Formula & Symmetry & Case & Theory & Maximum first-shell bond length around phosphorus [Å] & Relative volume change [%] \\
\hline
orthorhombic PF$_{3}$ (trifluorophosphine) & Ama2 & P = 4 GPa & HSE06+D3 & 1.580 & -23.83 \\